According to learned potential, on a structure that it relaxed and DFT didn't, the (100) surface of A15 Mo3Ge (Pm-3n) has a CO adsorption energy from a machine learning potential (structure relaxed with that potential, not DFT) of -1.59 eV.